Simulation summary

Within rev-vdW-DF2, Al5H9 in I4mm is found to have a cell volume V of 501.5 Å³, a number of formula units Z of 2 and a volume per atom of 17.91 Å³.
Within r²SCAN+D3(BJ)-ATM+SOC, Zn3Be3TeSe5 in Cm, #8 is found to have a cell volume V of 494.9 Å³ and a number of formula units Z of 2.
Within r²SCAN+rVV10, Pr2SiO4CN2 in P-1, #2 is found to have a volume of the unit cell (Z = 2) of 268.4 Å³.
Within SevenNet-l3i5 (machine-learned potential), Ba3TaRu2O9 (barium tantalum ruthenium oxide) in P4/mmm, #123 (remark: not the ground state) is found to have a unit cell volume of 206.0 Å³, a number of atoms in the cell of 15 and a volume per atom of 13.74 Å³.
CGe2Pb4Si in I-42m, #121 was studied in PBEsol, where its unit cell volume equals 438.2 Å³ and its number of formula units Z equals 2.
Al2Ga2N3Sb in Cmm2, #35 was studied in HSE06, where its cell volume V (16 atoms) equals 232.7 Å³.
Within vdW-DF-cx, Sr2GeO4 in Ama2, #40 is found to have a unit-cell volume (Z = 4) of 429.5 Å³ and a volume per atom of 15.34 Å³.
cubic HfO2 in Fm-3m, #225 was studied in MACE-MPA-0+D3(BJ) (machine-learned potential), where its cell volume (12 atoms) equals 128.6 Å³.
Within AM05, Cu3O (copper oxide) in P-31m, #162 is found to have a volume of the unit cell of 84.70 Å³ and a number of atoms in the cell of 8.
WAg2O2F4 in Pbcn, #60 was studied in r2SCAN, where its unit cell volume equals 548.6 Å³ and its number of atoms in the cell equals 36.
KNdO2 in R-3m was studied in r2SCAN, where its volume of the unit cell (hexagonal axes, 12 atoms) equals 209.8 Å³.
Within r²SCAN+rVV10+SOC, Hf5TiTe6 (hafnium titanium telluride) in P-62m, #189 is found to have a unit cell volume of 273.9 Å³, a number of formula units Z of 1 and a volume per atom of 22.83 Å³.
Within PBE, Zr2TiMoSi8 (zirconium titanium molybdenum silicide) in P2, #3 is found to have a cell volume V (Z = 1) of 182.4 Å³.
SrV2O6 (strontium vanadium oxide) in C2/m, #12 was studied in CHGNet 0.3.0 (machine-learned potential), where its unit cell volume equals 313.5 Å³, its number of formula units Z equals 2 and its volume per atom equals 17.42 Å³.
Ag5SbS4 in C2/m, #12 was studied in PBEsol, where its cell volume V (Z = 2) equals 384.7 Å³.
W4ReMo3Sn4 in Amm2 was studied in SevenNet-l3i5 (machine-learned potential), where its unit cell volume (Z = 2) equals 462.0 Å³ and its volume per atom equals 19.25 Å³.
Within AM05, rock-salt MgO is found to have a cell volume V (Z = 4) of 75.28 Å³ and a volume per atom of 9.410 Å³.
Within r2SCAN, double perovskite WMgCa2O6 is found to have a cell volume (Z = 2) of 230.6 Å³.
InLiO in P4/mmm was studied in PBE, where its cell volume equals 41.98 Å³ and its number of atoms in the cell equals 3.
Li2CaZn in Fm-3m was studied in PBEsol, where its volume of the conventional unit cell (16 atoms) equals 326.1 Å³.
intermetallic Mo6Al7 in R-3m, #166 was studied in HSE06, where its unit cell volume (hexagonal axes, 39 atoms) equals 572.0 Å³ and its volume per atom equals 14.67 Å³.
intermetallic LaPtZn in P-6m2, #187 was studied in r2SCAN, where its unit-cell volume equals 67.35 Å³, its number of atoms in the cell equals 3 and its volume per atom equals 22.45 Å³.
A15 Mo3Pt in Pm-3n was studied in r2SCAN, where its unit cell volume (8 atoms) equals 124.2 Å³ and its volume per atom equals 15.53 Å³.
ZrTiSi2 (zirconium titanium silicide) in Pmn21, #31 was studied in r2SCAN, where its volume of the conventional unit cell equals 129.7 Å³, its number of atoms in the cell equals 8 and its volume per atom equals 16.22 Å³.